CoNiAgCu (Pmm2) was studied in optB88-vdW (remark: another spin order may be lower), where its magnetic moment per formula unit equals 1.99 μB.

PbSnI$_4$ (Pmm2) was studied in r2SCAN+rVV10, where its total magnetic moment equals 0.00 μB per formula unit.

Within DFT-PBE, CeTa$_2$Si$_2$N (P4/mmm) is found to have a magnetic moment per formula unit of 0.00 μB.

MgNi$_2$Ge (Fm$\bar{3}$m) was studied in DFT-r2SCAN, where its total magnetic moment per formula unit equals 0.00 μB.

TiTaO3 (P21) was studied in r2SCAN+U, where its total spin moment equals 0.1 μB per formula unit.

ScHfSi2 (Amm2) was studied in DFT-r2SCAN, where its magnetic moment equals 0.00 μB/formula unit.

Nb$_2$PdSn (Fm$\bar{3}$m) was studied in DFT-r2SCAN, where its magnetic moment equals 0.00 μB/formula unit.

Within DFT-PBE, MnCrO$_3$ (R3) is found to have a total magnetic moment of 1.00 μB per formula unit.

Sr2BeO3 (Cmce) was studied in r2SCAN+rVV10, where its net moment per formula unit equals 0.00 μB.

Bi$_6$MoO$_{12}$ (R$\bar{3}$) was studied in DFT-r2SCAN, where its total spin moment equals 0.00 μB/formula unit.

Within r2SCAN+rVV10, Rb$_2$LiYbCl$_6$ (Fm$\bar{3}$m) is found to have a magnetic moment of 0.00 μB/formula unit.

Within r2SCAN+rVV10, IrTaO$_5$ (P2/m) (remark: the magnetic order is undecided) is found to have a magnetic moment of 0.36 μB/formula unit.